## Mo3Te4Se2 (space group P3m1)
r²SCAN+SOC results
valence spin splitting: 14 meV
conduction spin splitting: 16 meV

## scheelite-type cesium pertechnetate (space group I4_1/a)
r²SCAN+SOC results
valence spin splitting: 0.00 meV
valence spin splitting coefficient α: 0.00 eV Å
conduction spin splitting: 0.00 meV
conduction spin splitting coefficient α: 0.00 eV Å

## Sr2Ag2ZrS5 (space group C2/m)
r²SCAN+SOC results
valence spin splitting: 0.00 meV
valence spin splitting coefficient α: 0.00 eV Å
conduction spin splitting: 0.00 meV
conduction spin splitting coefficient α: 0.00 eV Å

## LiV3O12Te2 (space group P-1)
r²SCAN+SOC results
valence spin splitting: 0.00 meV
valence spin splitting coefficient α: 0.00 eV Å
conduction spin splitting: 0.00 meV
conduction spin splitting coefficient α: 0.00 eV Å

## IrPS (space group P213)
r²SCAN+SOC results
valence spin splitting: 45 meV
conduction spin splitting: 0.00 meV

## HfP2S6 (space group Fdd2)
r²SCAN+SOC results
valence spin splitting: 6 meV
conduction spin splitting: 4 meV

## AgCs2Sb (space group Cmcm)
r²SCAN+SOC results
valence spin splitting: 0.00 meV
valence spin splitting coefficient α: 0.00 eV Å
conduction spin splitting: 0.00 meV
conduction spin splitting coefficient α: 0.00 eV Å

## SnYCsCl6 (space group P312)
r²SCAN+SOC results
valence spin splitting: 15 meV
conduction spin splitting: 300 meV

## rubidium tetrathiophosphate (space group Pnma)
r²SCAN+SOC results
valence spin splitting: 0.00 meV
valence spin splitting coefficient α: 0.00 eV Å
conduction spin splitting: 0.00 meV
conduction spin splitting coefficient α: 0.00 eV Å

## CuLi4At5 (space group R3m)
r²SCAN+SOC results
valence spin splitting: 0.00 meV
conduction spin splitting: 1 meV
conduction spin splitting coefficient α: 0.15 eV Å

## C7H10N2O2 (space group P-1)
r²SCAN+SOC results
valence spin splitting: 0.00 meV
valence spin splitting coefficient α: 0.00 eV Å
conduction spin splitting: 0.00 meV
conduction spin splitting coefficient α: 0.00 eV Å

## C7H5Br2NO (space group P2_12_12_1)
r²SCAN+SOC results
valence spin splitting: 4 meV
valence spin splitting coefficient α: 0.05 eV Å
conduction spin splitting: 0.00 meV